Calculated properties

NaCoH2BP2O9 [P21/c] / r2SCAN+U / rate of change of the band gap with pressure -18.3 meV/GPa / calculated volumetric deformation potential of the energy gap 1.13 eV / calculated direct-gap volume deformation potential aV 1.16 eV / d ln M/d ln V -0.01 / hydrostatic bulk modulus 61.6 GPa
intermetallic K6Na14ZnTl18 [#200] / DFT-r2SCAN / rate of change of the band gap with pressure -2.2 meV/GPa / calculated volumetric deformation potential of the energy gap 0.04 eV / calculated direct-gap volume deformation potential aV -0.25 eV / hydrostatic bulk modulus 19.1 GPa